GaP₁₋ₓAsₓ (x = 0.25) [P6₃mc, hexagonal], random substitutional alloy by r²SCAN → mixing enthalpy 4.6 meV/atom, enthalpic interaction parameter 0.049 eV per shared site, crystallographic density Dx 4.45 g cm⁻³, volume in excess of the Vegard's law prediction -0.1 %
BaCaCuGa [R3m, rhombohedral] by DFT-LDA (remark: doubtful: it includes the strain energy of another functional's geometry) → E_form -0.23 eV per atom
SiSe2 [I-42d], Si on Se's site by r2SCAN+rVV10 with HSE06 band edges → zero-phonon energy for hole capture at a centre of charge -1 1.77 eV, Franck–Condon shift for hole capture at charge -1 0.29 eV, average vibrational quantum for hole capture by a center of charge -1 41 meV, ΔEb (classical, nonradiative hole capture, q = -1) 1.88 eV, peak photon energy emitted if hole capture by the -1 charge state is radiative 1.48 eV, 300 K emission peak width (FWHM) for capture of a VBM hole by the -1 charge state 0.32 eV
Fe₂GeO₅ [P2/m, monoclinic], double counting: following, kelvin: 600 by PBEsol+DMFT at 600 K, paramagnetic → Eg (DMFT, paramagnetic) 1.7 eV, largest long-lived local moment of the paramagnet along a single axis from dynamical mean-field theory 4.74 Bohr magnetons, max. local √⟨m_z²⟩ (DMFT) 4.76 Bohr magnetons